{"compound": "AlCuTi2", "space_group": "P4/mmm, #123", "method": "hybrid DFT (HSE06)", "remark": "doubtful: the cell is unstable against strain in DFT", "elastic constant C11 [GPa]": 148.1, "elastic constant C12 [GPa]": 94.76, "elastic constant C13 [GPa]": 115.7, "elastic constant C33 [GPa]": 157.2, "elastic constant C44 [GPa]": 86.80}